Computed values

Within r²SCAN, LaRuGa in Pnma is found to have an interband ε2 (3 eV) of 16 and an interband ε2 (5 eV) of 9.3.

Within r²SCAN, Ca2Ir5InSi2 in P4/mbm is found to have an interband ε2 (0.5 eV) of 58, an interband ε2 (0.75 eV) of 47, an interband ε2 (1 eV) of 42, an interband ε2 (1.25 eV) of 27, an interband ε2 (1.5 eV) of 21 and an interband ε2 (2 eV) of 18.

Within r²SCAN, Mg5Zr in P4/mmm is found to have an interband ε2 (3 eV) of 7.1 and an interband ε2 (5 eV) of 1.8.

YPd2In2 in P4/nmm was studied in r²SCAN, where its interband ε2 (3 eV) equals 10 and its interband ε2 (5 eV) equals 5.2.

Within r²SCAN, CaCu6In6 in Immm is found to have an interband ε2 (3 eV) of 12 and an interband ε2 (5 eV) of 5.0.

Within r²SCAN, Ba2Pt4Ge3As in P-4m2 is found to have an interband ε2 (3 eV) of 6.9 and an interband ε2 (5 eV) of 7.8.

Within r2SCAN+U+rVV10, Rb2MnI6 in Fm-3m is found to have an interband ε2 (0.5 eV) of 18, an interband ε2 (0.75 eV) of 13, an interband ε2 (1 eV) of 7.1, an interband ε2 (1.25 eV) of 2.1, an interband ε2 (1.5 eV) of 1.2 and an interband ε2 (2 eV) of 0.83.

Within r²SCAN, Ca2Ag3 in R-3m is found to have an interband ε2 (3 eV) of 3.3 and an interband ε2 (5 eV) of 3.7.

Within r²SCAN, CaPd3Sb in Imma is found to have an interband ε2 (0.5 eV) of 30, an interband ε2 (0.75 eV) of 27, an interband ε2 (1 eV) of 29, an interband ε2 (1.25 eV) of 29, an interband ε2 (1.5 eV) of 30 and an interband ε2 (2 eV) of 18.

FeCo3 in Imma was studied in r²SCAN, where its interband ε2 (3 eV) equals 19 and its interband ε2 (5 eV) equals 4.5.

Within r²SCAN, Zr4Pt2N in Fd-3m is found to have an interband ε2 (0.5 eV) of 56, an interband ε2 (0.75 eV) of 56, an interband ε2 (1 eV) of 42, an interband ε2 (1.25 eV) of 28, an interband ε2 (1.5 eV) of 27 and an interband ε2 (2 eV) of 19.

Within r2SCAN+rVV10, Ca3LaSe4 in Cmmm is found to have an interband ε2 (3 eV) of 0.31 and an interband ε2 (5 eV) of 7.4.

Sc2MnPtC in P4/mmm was studied in r²SCAN, where its interband ε2 (0.5 eV) equals 47, its interband ε2 (0.75 eV) equals 39, its interband ε2 (1 eV) equals 27, its interband ε2 (1.25 eV) equals 19, its interband ε2 (1.5 eV) equals 14 and its interband ε2 (2 eV) equals 10.

Within r²SCAN, IrPt4 in I4/m is found to have an interband ε2 (0.5 eV) of 379, an interband ε2 (0.75 eV) of 128, an interband ε2 (1 eV) of 68, an interband ε2 (1.25 eV) of 47, an interband ε2 (1.5 eV) of 36 and an interband ε2 (2 eV) of 24.

Within r²SCAN, Pd4Ag3Zn in I4/mmm is found to have an interband ε2 (3 eV) of 8.9 and an interband ε2 (5 eV) of 4.4.

Within r²SCAN, La2AgO2 in I4/mmm is found to have an interband ε2 (0.5 eV) of 9.1, an interband ε2 (0.75 eV) of 3.9, an interband ε2 (1 eV) of 2.4, an interband ε2 (1.25 eV) of 1.8, an interband ε2 (1.5 eV) of 1.1 and an interband ε2 (2 eV) of 3.9.

Within r²SCAN, Au2NbAl in P4/mmm is found to have an interband ε2 (0.5 eV) of 43, an interband ε2 (0.75 eV) of 34, an interband ε2 (1 eV) of 17, an interband ε2 (1.25 eV) of 12, an interband ε2 (1.5 eV) of 13 and an interband ε2 (2 eV) of 17.

Within r²SCAN, CaY2Ir2 in P4/mbm is found to have an interband ε2 (3 eV) of 15 and an interband ε2 (5 eV) of 7.5.